Simulation summary

Calculations on La₃Ir₂Ge₄ (C2/m, No. 12) with r2SCAN meta-GGA yield a L* of 71, a CIE 1976 a* coordinate of -1, a CIELAB b* of -2 and a metric chroma C*ab of 2.
Calculations on NiAuSn2 (Pmmn) with r2SCAN meta-GGA yield a L* of 84, a CIE 1976 a* coordinate of 1, a CIELAB b* of 3 and a metric chroma C*ab of 3.
Calculations on Au₂GeTe (R3̄m, No. 166) with r2SCAN meta-GGA yield a L* of 88, a CIE 1976 a* coordinate of 1, a CIELAB b* of 3 and a metric chroma C*ab of 4.
With r2SCAN meta-GGA, we obtain for Ba2Ga4AlGe3 (P-4m2) a L* of 81, a CIE 1976 a* coordinate of -1, a CIELAB b* of -2 and a metric chroma C*ab of 3.
Calculations on Sr₂Ag₂Au (C2/m, No. 12) with r2SCAN meta-GGA yield a L* of 80, a CIE 1976 a* coordinate of -2, a CIELAB b* of 0.00 and a metric chroma C*ab of 2.
With r2SCAN meta-GGA, we obtain for Zr₂Ni₃Si (R3̄m, No. 166) a L* of 78, a CIE 1976 a* coordinate of 4, a CIELAB b* of 1 and a metric chroma C*ab of 4.
Calculations on Sr₁₀Al₄Si₆O (Immm, No. 71) with r2SCAN meta-GGA yield a L* of 70, a CIE 1976 a* coordinate of 1, a CIELAB b* of 2 and a metric chroma C*ab of 2.
Calculations on Ti6AuAs2 (P-62m) with r2SCAN meta-GGA yield a L* of 78, a CIE 1976 a* coordinate of 4, a CIELAB b* of 2 and a metric chroma C*ab of 4.
With r2SCAN meta-GGA, we obtain for TaPd₅Al (P4/mmm, No. 123) a L* of 82, a CIE 1976 a* coordinate of -3, a CIELAB b* of -4 and a metric chroma C*ab of 5.
With r2SCAN meta-GGA, we obtain for Ta₂CuP (P2₁/m, No. 11) a L* of 77, a CIE 1976 a* coordinate of 0.00, a CIELAB b* of 2 and a metric chroma C*ab of 2.
Calculations on Mg₃Al₁₁ (Immm, No. 71) with r2SCAN meta-GGA yield a L* of 94, a CIE 1976 a* coordinate of 0.00, a CIELAB b* of -1 and a metric chroma C*ab of 1.
With r2SCAN meta-GGA, we obtain for Ba₂PdAuIn₄ (Amm2, No. 38) a L* of 77, a CIE 1976 a* coordinate of -1, a CIELAB b* of 1 and a metric chroma C*ab of 2.
Calculations on Ta₃GeC₂ (P6₃/mmc, No. 194) with r2SCAN meta-GGA yield a L* of 82, a CIE 1976 a* coordinate of -1, a CIELAB b* of 1 and a metric chroma C*ab of 1.
With r2SCAN meta-GGA, we obtain for Y₃IrC₄ (C2/m, No. 12) a L* of 72, a CIE 1976 a* coordinate of 4, a CIELAB b* of 4 and a metric chroma C*ab of 6.
Calculations on Au₅In₂Ge₂ (C2/m, No. 12) with r2SCAN meta-GGA yield a L* of 87, a CIE 1976 a* coordinate of -1, a CIELAB b* of 0.00 and a metric chroma C*ab of 1.
With r2SCAN meta-GGA, we obtain for La₂Ni₄Sb₃As (P4̄m2, No. 115) a L* of 75, a CIE 1976 a* coordinate of -2, a CIELAB b* of 7 and a metric chroma C*ab of 7.